First-principles data

r2SCAN+rVV10 with HSE06 band edges gives the enargite Cu<sub>3</sub>AsS<sub>4</sub>(010)/hexagonal Si<sub>3</sub>N<sub>4</sub>(10-10) heterojunction a valence offset (film less substrate) of 1.41 eV and a conduction offset (film less substrate) of -3.41 eV. r2SCAN+rVV10 predicts that Se8 Sn3 Te1 [R-3m] (temp. 300 K) has a median free path (heat carriers) of 47 nm, a median speed (heat carriers) of 2.0 km/s and a median lifetime (heat carriers) of 20 ps. r2SCAN with HSE06 band edges gives Fe on the Li site in Li1 N3 Si2 [Cmc2<sub>1</sub>] a transition level above valence band (+2/+1) of 1.10 eV, a transition level below conduction band (+2/+1) of 5.40 eV, a transition level above valence band (+1/0) of 3.79 eV, a transition level below conduction band (+1/0) of 2.72 eV, a transition level above valence band (0/-1) of 4.84 eV and a transition level below conduction band (0/-1) of 1.66 eV. When Hf1 Mo2 (hP24 (Ni2Mn type), P63/mmc) is measured, the superconducting temperature is 0.05 K. PBEsol + SOC predicts that Hf1 Mo2 [Fd-3m] has an electron phonon coupling lambda of 0.28, a three lowest branches share of lambda of 19 %, a superconducting temperature of 0.00 K, a superconducting temperature anisotropic of 0.00 K, a Sommerfeld coefficient with phonon enhancement of 4.5 mJ/(K² mol of formula units) and a states of both spins at Fermi level of 0.50 per eV per atom. r2SCAN predicts that Pd6 Te1 V1 [P4/mmm] has a volume of 15.7 Å³/atom. r2SCAN gives Al1 Cr1 O6 Pd1 [P4<sub>2</sub>nm] an energy above hull of 51 meV/atom, a cohesive energy of 4.90 eV/atom and a density of 5.44 g/cm³. r2SCAN predicts that Au1 V7 [Pm-3] has a states at Fermi level with spin-orbit coupling of 1.19 per eV per atom. HSE06+D3(BJ) predicts that ordered InSe<sub>0.25</sub>S<sub>0.75</sub> [Cm] (-1% isotropic strain within the (100) plane) has a lowest optical phonon at the zone centre (negative if imaginary) of 46.62 cm⁻¹. r2SCAN+rVV10 predicts that Bi1 Ca2 Li2 Sb1 [P-6m2] has a nearest neighbours (Li–Bi) of 2.73 Å, a nearest neighbours (Li–Sb) of 2.73 Å and a nearest neighbours (Li–Ca) of 3.34 Å. MACE-MPA-0 (machine-learned potential) predicts that a neutral Nb vacancy defect (17-fold site) in B1 Ge3 Nb5 [P6<sub>3</sub>/mcm] (supercell size: 36 atoms, reference: pure elements) has a formation energy of 2.75 eV. r2SCAN predicts that Mg3 O6 W1 [R-3] has a vibrational free energy (50 K) of 72 meV/atom, a vibrational free energy (100 K) of 71 meV/atom, a vibrational free energy (200 K) of 63 meV/atom, a vibrational free energy (298 K) of 49 meV/atom, a vibrational free energy (600 K) of -29 meV/atom and a vibrational free energy (1000 K) of -187 meV/atom. r2SCAN predicts that Mg2 S3 Zn1 [Cc] has an elastic constant (C44) of 21.9 GPa, an elastic constant (C55) of 21.0 GPa, an elastic constant (C66) of 28.6 GPa, an elastic constant (C15) of 10.9 GPa, an elastic constant (C25) of -10.2 GPa and an elastic constant (C35) of -0.3 GPa. r2SCAN gives Ir1 Mg3 [Pnma] an electrons per atom (filled shells, Ir 5d) of 8.9 and a band centre from the Fermi level (filled shells, Ir 5d) of -2.27 eV. r2SCAN+rVV10 predicts that La6SeS5 [C2/m] has a mean Bader basin volume (La) of 22.7 Å³, a mean Bader basin volume (Se) of 31.6 Å³ and a mean Bader basin volume (S) of 28.1 Å³. r2SCAN gives Ti4SnO10 [P-1] an electron density of states mass of 2.0 m_e, an effective density of conduction states at 300 K of 7e+19 per cm³, a distance to the next conduction band of 0.07 eV, a hole mass of 2.0 m_e, a hole density of states mass of 2.0 m_e and an effective density of valence states at 300 K of 7e+19 per cm³. r2SCAN + SOC gives n-type carriers in Pt2 Se3 Tl1 [P-3m1] (remark: The undoped crystal's own electrons and holes change the coefficient by 10 μV/K or more up to 10¹⁸ per cm³ at 600 K and up to 10¹⁹ at 900 K, and the second set's often at heavier doping and lower temperature too. Those values hang on the gap, and on giving electrons and holes the same relaxation time. r2SCAN usually makes a gap too narrow. HSE06 gives these bands a gap of 0.92 eV) a Seebeck coefficient at 300 K (doping 1e+18 per cm³) of -562 μV/K, a Seebeck coefficient at 300 K (doping 1e+19 per cm³) of -367 μV/K, a Seebeck coefficient at 300 K (doping 1e+20 per cm³) of -187 μV/K and a Seebeck coefficient at 300 K (doping 1e+21 per cm³) of -60 μV/K.